Simulation summary

Crystal	Symmetry	Functional	Remark	Result
LiSrLaNb3O9	P3m1	SevenNet-0 (machine-learned potential)	-	unit-cell volume 201.9 Å³; number of atoms in the cell 15
Mn2Co2Al7	C2/m	DFT-r2SCAN	-	unit-cell volume (Z = 2) 299.2 Å³
HfSnSe4	P-3m1	optB88-vdW	-	unit-cell volume 160.5 Å³; number of formula units Z 1
K2Te	Cmcm	DFT-r2SCAN	-	unit-cell volume 470.9 Å³; number of formula units Z 4
LiPS	P21/m	DFT (LDA)	-	unit-cell volume (Z = 2) 105.8 Å³
Zn5STe4	R3m	DFT-PBEsol	-	unit-cell volume (hexagonal axes) 784.7 Å³; number of formula units Z 3
NH4H2PS2	Cmme	r²SCAN+D4	-	unit-cell volume 490.4 Å³; number of formula units Z 4
B2AsSb	P-4m2	PBE+D4	-	unit-cell volume 62.49 Å³; number of formula units Z 1
platinum manganese	Pm-3m	DFT-r2SCAN	-	unit-cell volume (Z = 16) 474.2 Å³; volume per atom 14.82 Å³
NaTl(IO3)2	R3	DFT-r2SCAN	-	unit-cell volume (hexagonal axes) 524.7 Å³; number of formula units Z 3; volume per atom 17.49 Å³
TlSe-type TlInS2	I4/mcm	DFT-r2SCAN	-	unit-cell volume 418.2 Å³; number of formula units Z 4
NbMoGe2	Imm2	DFT-r2SCAN	-	unit-cell volume 135.9 Å³; number of atoms in the cell 8; volume per atom 16.99 Å³
CoNi2Cu2Al5	P4mm	DFT-PBEsol	-	unit-cell volume (Z = 1) 120.8 Å³; volume per atom 12.08 Å³
In4B6O15	R3	DFT-r2SCAN	-	unit-cell volume (hexagonal axes, Z = 3) 988.5 Å³; volume per atom 13.18 Å³
Ca2CrNbO6	P21/c	DFT-PBEsol	not the ground state	unit-cell volume (Z = 2) 225.2 Å³; volume per atom 11.26 Å³
MoCrAlC	P63mc	DFT-r2SCAN	-	unit-cell volume 96.78 Å³; number of formula units Z 2
Na4CdTl3	P-4m2	DFT-PBE	-	unit-cell volume 218.5 Å³; number of formula units Z 1; volume per atom 27.31 Å³
MgH3SCl3	Pm	DFT-r2SCAN	-	unit-cell volume 129.4 Å³; number of formula units Z 1
C6H4O4S2	P1	r²SCAN+D4	-	unit-cell volume 194.1 Å³; number of atoms in the cell 16
YPb3	Pm-3m	OFR2	-	unit-cell volume (Z = 1) 111.0 Å³
Fe2Sb2O7	C2/m	DFT-r2SCAN	not the ground state	unit-cell volume 307.8 Å³; number of atoms in the cell 22
Na2NbBr4I2	I4/mmm	PET-OMat-S (machine-learned potential)	-	unit-cell volume (Z = 2) 632.3 Å³; volume per atom 35.13 Å³
CsCl-type calcium telluride	-	r²SCAN+rVV10	-	unit-cell volume 59.18 Å³; number of formula units Z 1
Rh2Cm5O12	C2/m	DFT-r2SCAN	-	unit-cell volume (38 atoms) 530.9 Å³
Mn7CuN2	P4/mmm	DFT-PBEsol	doubtful	unit-cell volume 103.3 Å³; number of formula units Z 1
SrCa3Zn	Cm	DFT-r2SCAN	-	unit-cell volume 767.6 Å³; number of formula units Z 4
Li3Mg2Sn3	C2/m	r²SCAN+rVV10	-	unit-cell volume (16 atoms) 345.3 Å³
ZrW3O8	P1	DFT-PBEsol	-	unit-cell volume (12 atoms) 125.9 Å³; volume per atom 10.49 Å³
Ta3Be2GaC	Fd-3m	DFT-PBEsol	-	unit-cell volume (Z = 16) 1447 Å³
AlInGa2As3Sb	Amm2	WC	-	unit-cell volume 410.7 Å³; number of formula units Z 2
Y3Sc2Al2N7	I4/mmm	r²SCAN+D3(BJ)	-	unit-cell volume (28 atoms) 339.9 Å³
cesium oxide	Pnma	r²SCAN+rVV10	-	unit-cell volume 387.1 Å³; number of formula units Z 4